Calculations on Ag2PbGeSe4 (space group I-4) with DFT-PBE yield a unit cell volume (16 atoms) of 475.1 Å³. Calculations on cubic Xe (xenon) (space group Im-3m, cubic) with rVV10 yield a unit-cell volume (2 atoms) of 111.2 Å³ and a volume per atom of 55.58 Å³. With DFT-PBEsol, we obtain for rhombohedral InBNSb (space group R3m, rhombohedral) a unit cell volume (hexagonal axes, Z = 3) of 205.7 Å³. With PET-OMAD-S (machine-learned potential), we obtain for orthorhombic Ga2AlAs3 (gallium aluminum arsenide) (space group Imm2, orthorhombic) a volume of the unit cell (12 atoms) of 273.6 Å³ and a volume per atom of 22.80 Å³. Calculations on cubic Ag4ZnCdO8 (silver zinc cadmium oxide) (space group F-43m, cubic) with SevenNet-l3i5 (machine-learned potential) yield a unit-cell volume of 765.8 Å³ and a number of formula units Z of 4. Calculations on monoclinic Al2Se3S2 (space group Cm, monoclinic) with MACE-MPA-0+D3(BJ) (machine-learned potential) yield a unit cell volume of 330.5 Å³, a number of formula units Z of 2 and a volume per atom of 23.61 Å³. Calculations on trigonal AgAlS2 (silver aluminum sulfide) (space group P3m1, trigonal) with DFT-r2SCAN yield a conventional cell volume (Z = 1) of 73.40 Å³. Calculations on Sc4Ag4Al3In (space group Imm2) with DFT-PBEsol (remark: doubtful: it relaxed to a cell whose proportions differ from the given one's by over 8%) yield a unit cell volume of 451.0 Å³ and a number of atoms in the cell of 24. Calculations on trigonal ordered Sn0.125Si0.375Ge0.5 (space group P3m1, trigonal) with PET-OMAD-S (machine-learned potential) yield a unit cell volume (8 atoms) of 183.3 Å³. With PET-OMAD-S (machine-learned potential), we obtain for orthorhombic Cu3BiSe4 (copper bismuth selenide) (space group Pmm2, orthorhombic) a unit-cell volume of 182.2 Å³, a number of atoms in the cell of 8 and a volume per atom of 22.77 Å³. With DFT-PBE, we obtain for tetragonal CdSn4SeTe4 (space group I4mm, tetragonal) a volume of the conventional unit cell (20 atoms) of 621.8 Å³. With PET-OMat-S (machine-learned potential), we obtain for tetragonal Mn-Ir-In-Al compound Mn2Ir4InAl (space group P4/mmm, tetragonal) a volume of the unit cell of 117.7 Å³ and a number of formula units Z of 1. Calculations on cubic Ag-Mo compound AgMo7 (space group Im-3m, cubic) with SCAN yield a unit cell volume of 250.9 Å³ and a number of atoms in the cell of 16. With DFT-r2SCAN, we obtain for rock-salt TaC (space group Fm-3m) a conventional cell volume of 89.04 Å³ and a number of atoms in the cell of 8. With DFT-HSE06, we obtain for monoclinic Zn3SnPb2As3Sb3 (space group Cm, monoclinic) a cell volume (Z = 2) of 703.3 Å³. With DFT-PBE, we obtain for PtRuP2S2 (space group P21) a volume of the conventional unit cell (Z = 2) of 187.4 Å³ and a volume per atom of 15.62 Å³. Calculations on trigonal La-Mg-Ga compound La3Mg2Ga (space group P-3m1, trigonal) with DFT-r2SCAN yield a unit cell volume (Z = 1) of 177.4 Å³ and a volume per atom of 29.57 Å³. Calculations on delta-tungsten mononitride (space group P-6m2, hexagonal) with optB88-vdW yield a cell volume V of 20.65 Å³ and a number of formula units Z of 1. Calculations on rhombohedral Cu-Zn-Al compound Cu4Zn3Al (space group R-3m, rhombohedral) with DFT-r2SCAN yield a conventional cell volume (hexagonal axes, Z = 3) of 300.7 Å³. Calculations on Pt5Cu4 (space group I4/mmm) with EAM (force field) yield a unit cell volume (18 atoms) of 235.2 Å³. Calculations on TaV2C3 (space group P-6m2) with SevenNet-l3i5 (machine-learned potential) yield a unit cell volume (Z = 2) of 140.9 Å³. With PET-OMat-S (machine-learned potential), we obtain for B20 manganese monosilicide a volume of the conventional unit cell (8 atoms) of 92.44 Å³. With DFT-r2SCAN, we obtain for Ruddlesden-Popper BaLa2Fe2O7 a unit-cell volume (24 atoms) of 320.9 Å³ and a volume per atom of 13.37 Å³. Calculations on rhombohedral Y-Mg-Ru-Cu compound Y4MgRu2Cu (space group R-3m, rhombohedral) with DFT-r2SCAN yield a unit cell volume (hexagonal axes, 24 atoms) of 508.8 Å³.